Simulation summary

When WGe₂ (tungsten digermanide) (I4/mmm) is calculated with r²SCAN, the plasma frequency is 2.91 eV, the rms Fermi velocity is 5.21 ×10⁵ m/s, the resistivity times mean free path is 35.9 ×10⁻¹⁶ Ω m², the lowest plasma frequency is 2.64 eV, the highest plasma frequency is 3.39 eV and the resistivity times mean free path along best axis is 28.4 ×10⁻¹⁶ Ω m². We ran OFR2 on NbAu5 (P2/m) and found that its theoretical band gap is 0.00 eV. We ran HSE06 + SOC on electrons in Li₂PdO₂ (Immm) and found that its highest power factor over relaxation time (300 K) is 12 ×10¹⁰ W/(m K² s), its highest power factor over relaxation time (600 K) is 33 ×10¹⁰ W/(m K² s) and its highest power factor over relaxation time (900 K) is 56 ×10¹⁰ W/(m K² s). We ran r²SCAN+rVV10 on C₆H₇N₃O₂ (P2₁/c) and found that its distance to the next valence band is 0.00 eV. When C₁₈H₁₆BrN (P-1) is calculated with r²SCAN+rVV10, the hole mass (along [110]) is 19 m_e. We ran LDA on GaAl₂P₂Sb (Imm2) and found that its volume is 22.5 Å³/atom. We ran r²SCAN on CdZn₂S₃ (Cc) and found that its energy above hull is 10 meV/atom, its cohesive energy is 3.06 eV/atom and its density is 4.40 g/cm³. We ran r²SCAN on Ir₃B (R-3c) and found that its density is 18.93 g/cm³, its energy above competing phases is 272 meV/atom, its cohesive energy is 6.77 eV/atom and its states at Fermi level is 0.86 per eV per atom. We ran r²SCAN on LaPd₅Al₂ (Immm) and found that its nearest neighbours (Pd–Al) is 2.40 Å and its nearest neighbours (La–Pd) is 3.25 Å. When BaNi₂V₂O₈ (barium nickel vanadate) (R-3) (at a temperature of 300 K) is calculated with r²SCAN+U, the median speed (heat carriers along the best direction) is 2.1 km/s and the median lifetime (heat carriers along the best direction) is 6.3 ps. When BaAu₃GaAl (Cmcm) is calculated with r²SCAN, the permittivity at 633 nm (ε1) is -6.7 and the permittivity at 633 nm (ε2) is 16. When a self-trapped electron in ordered Cd₀.₅Zn₀.₅S (Pna2₁) is calculated with r²SCAN (remark: no self-trapped carrier was found), the trapping energy is 0.00 eV.